Calculated properties

| Compound | Space group | Theory | Result |
|---|---|---|---|
| BrF3 | Cmc21 | r²SCAN+rVV10 | field gradient Vzz (Br) -158 ×10²¹ V/m²; field gradient's asymmetry (Br) 0.08; quadrupole coupling size (Br) 1178 MHz; highest NQR line (Br) 590 MHz |
| Mo2Pd9Cu | P4/mmm, no. 123 | r2SCAN | field gradient Vzz (Mo) -1.63 ×10²¹ V/m²; field gradient's asymmetry (Mo) 0.00; quadrupole coupling size (Mo) 0.866 MHz; highest NQR line (Mo) 0.260 MHz; field gradient Vzz (Cu) 1.59 ×10²¹ V/m²; field gradient's asymmetry (Cu) 0.00 |